Simulation summary

According to rev-vdW-DF2, MgAl2SnO6 [P-3m1] has a unit cell volume (10 atoms) of 113.2 Å³.